Computed values

compound & symmetry & functional & remark & result \\
\hline
CuBe2InTe4 (copper beryllium indium telluride) & I-42m & HSE06+D3 & - & net moment m per formula unit 0.00 μ_B \\
TcCo2RuP2 (technetium cobalt ruthenium phosphide) & Pmn21 & r2SCAN meta-GGA & - & magnetic moment 3.04 μB per formula unit \\
NbV2S (niobium vanadium sulfide) & Cmcm & r2SCAN meta-GGA & - & magnetic moment 0.00 μB/formula unit \\
Heusler Co2FeGe & Fm-3m & r2SCAN+D4 & - & magnetic moment per formula unit 6.0 μB \\
SiO(SO4) & C2/c & r2SCAN+rVV10 & - & total spin moment 0.00 μB/formula unit \\
MnPt2Zn intermetallic & R-3m & SOGGA11 & - & total spin moment 0.00 μB/formula unit \\
RaCr2O6 (radium chromium oxide) & Cmcm & r2SCAN+U & the magnetic order is undecided & total moment μ_tot 2.00 μB per formula unit \\
cubic antiperovskite Ca3PbO & - & r2SCAN+rVV10 & - & magnetic moment 0.00 μB/formula unit \\
Li2VMo2O8 (lithium vanadium molybdenum oxide) & P1 & PBE+U & another spin order may be lower & total magnetic moment per formula unit 3.00 μB \\
Ag2MgSiS4 & Pc & r2SCAN meta-GGA & - & total magnetic moment per formula unit 0.00 μB \\
BaAg2SnTe4 (barium silver tin telluride) & I222 & HSEsol & - & total moment μ_tot 0.00 μB per formula unit \\
Y2Ir3Si & P63/mmc & DFT (PBEsol) & - & net magnetic moment 0.00 μB/formula unit \\